Calculated properties

| Formula | Symmetry | Functional | Hydrogenic donor ionization energy E_D [meV] | Orbit radius of a donor electron in the hydrogenic model [Å] | ε_static (point-charge screening) |
|---|---|---|---|---|---|
| Zn5Ga10Se12S8 | I-42m, no. 121 | r2SCAN+rVV10 | 30.5 | 24.9 | 9.5 |